Calculations on amorphous HfSiOxNy (Hf:Si = 85:15, O:N = 50:50) with r2SCAN+rVV10 (remark: a learned potential made the glass; this method failed its lab check; its conductivities tend to be low) yield an Allen-Feldman thermal conductivity at 600 K of 0.908 W m⁻¹ K⁻¹.

With r2SCAN+rVV10, we obtain for amorphous Al46Pb23Ge16Zr15 oxide (remark: a learned potential made the glass; this method failed its lab check; its conductivities tend to be low) an Allen-Feldman thermal conductivity at 600 K of 0.796 W m⁻¹ K⁻¹.